Crystal; Symmetry; Case; Functional; Remark; Result
W2MoSe2S4; P-6m2; H in an interstitial position (H_i), in the growth that favours it most; r2SCAN+rVV10 with HSE06 band edges; -; "formation energy with Fermi level at valence band top (charge +1) 0.72 eV; formation energy with Fermi level at valence band top (charge 0) 2.13 eV; formation energy with Fermi level at valence band top (charge -1) 3.63 eV"
ScGeSbO6; P42nm; Ge-on-Sb antisite (Ge_Sb), in the growth that favours it most; r2SCAN with HSE06 band edges; further charges may be stable; "formation energy with Fermi level at valence band top (charge 0) 2.01 eV; formation energy with Fermi level at valence band top (charge -1) 2.98 eV"
SbAsTeSe2; R3m; As-on-Sb antisite (As_Sb), in the growth that favours it most; r2SCAN+rVV10 with HSE06 band edges; -; formation energy with Fermi level at valence band top (charge 0) 0.10 eV
BaAgTeF; P4/nmm; Ba-site La (La_Ba), in the growth that favours it most; r2SCAN+rVV10 with HSE06 band edges; further charges may be stable; "formation energy with Fermi level at valence band top (charge +1) -0.58 eV; formation energy with Fermi level at valence band top (charge -1) 3.86 eV"
ZnInGaO4 (zinc indium gallium oxide); R3m; In-site Ge (Ge_In), in the growth that favours it most; r2SCAN with HSE06 band edges; -; "formation energy with Fermi level at valence band top (charge +1) -2.18 eV; formation energy with Fermi level at valence band top (charge 0) 0.80 eV"
As2Se3; P-1; Se vacancy (V_Se), site 2i at 0.32 0.78 0.89, in the growth that favours it most; r2SCAN+rVV10 with HSE06 band edges; "further charges may be stable; From another starting structure this defect rearranged the whole cell, so a lower form exists, its energies are upper limits, and its levels may be wrong"; "formation energy with Fermi level at valence band top (charge +1) 1.11 eV; formation energy with Fermi level at valence band top (charge 0) 0.75 eV"
SnHPO4; P21/c; O-site Cl (Cl_O), site 4e at 0.49 0.08 0.77, in equilibrium with the phases into which the crystal would decompose; r2SCAN+rVV10 with HSE06 band edges; -; "formation energy with Fermi level at valence band top (charge 0) 2.62 eV; formation energy with Fermi level at valence band top (charge -1) 4.28 eV"
Ca2BiGaO6 (calcium bismuth gallium oxide); P21/c; Ca vacancy (V_Ca), in equilibrium with the phases into which the crystal would decompose; r2SCAN with HSE06 band edges; -; "formation energy with Fermi level at valence band top (charge +4) -0.53 eV; formation energy with Fermi level at valence band top (charge +3) -0.17 eV; formation energy with Fermi level at valence band top (charge +2) 0.25 eV; formation energy with Fermi level at valence band top (charge +1) 1.96 eV; formation energy with Fermi level at valence band top (charge 0) 3.37 eV; formation energy with Fermi level at valence band top (charge -1) 4.93 eV"
ordered Hg0.75Cd0.25S; I-42m; S-site F (F_S), in the growth that favours it most; r2SCAN+rVV10 with HSE06 band edges; -; "formation energy with Fermi level at valence band top (charge +1) 0.06 eV; formation energy with Fermi level at valence band top (charge 0) 0.88 eV; formation energy with Fermi level at valence band top (charge -1) 2.32 eV"
ordered BaSe0.8S0.2; Immm; Se-site Br (Br_Se), site 4j at 0.5 0 0.3, in the growth that favours it most; r2SCAN+rVV10 with HSE06 band edges; -; "formation energy with Fermi level at valence band top (charge +1) -2.65 eV; formation energy with Fermi level at valence band top (charge 0) 0.15 eV"
ZnAlAsSe; R3m; Se on As's site, in the growth that favours it most; r2SCAN with HSE06 band edges; -; "formation energy with Fermi level at valence band top (charge +1) -1.01 eV; formation energy with Fermi level at valence band top (charge 0) 1.39 eV; formation energy with Fermi level at valence band top (charge -1) 3.92 eV"
garnet-type Ca3In2Si3O12; -; Si-site Al (Al_Si), in the growth that favours it most; r2SCAN with HSE06 band edges; further charges may be stable; "formation energy with Fermi level at valence band top (charge +1) 1.73 eV; formation energy with Fermi level at valence band top (charge 0) 1.38 eV; formation energy with Fermi level at valence band top (charge -1) 3.00 eV"
ordered CuInSe1.5S0.5; C2; In vacancy (V_In), in the growth that favours it most; r2SCAN with HSE06 band edges; further charges may be stable; "formation energy with Fermi level at valence band top (charge +1) 2.38 eV; formation energy with Fermi level at valence band top (charge 0) 2.22 eV; formation energy with Fermi level at valence band top (charge -1) 2.37 eV; formation energy with Fermi level at valence band top (charge -2) 3.10 eV; formation energy with Fermi level at valence band top (charge -3) 3.75 eV"
NaBaP3O9; P212121; Na-site Mg (Mg_Na), in the growth that favours it most; r2SCAN with HSE06 band edges; further charges may be stable; formation energy with Fermi level at valence band top (charge +1) -3.25 eV
Zn2TaN3 (zinc tantalum nitride); Cmc21; N interstitial (N_i), in equilibrium with the phases into which the crystal would decompose; r2SCAN with HSE06 band edges; -; formation energy with Fermi level at valence band top (charge -3) 12.21 eV
ordered Mg0.5Hg0.25Cd0.25Se; I-42m; Mg-on-Cd antisite (Mg_Cd), in the growth that favours it most; r2SCAN+rVV10 with HSE06 band edges; -; "formation energy with Fermi level at valence band top (charge +2) 0.40 eV; formation energy with Fermi level at valence band top (charge 0) 0.02 eV"